Computed values

derived from G₀W₀@r2SCAN predicts that Cs₄BeSb₂ (R-3m, rhombohedral) has a theoretical abs(E_g(G0W0) − 1.7 eV) of 0.52 eV.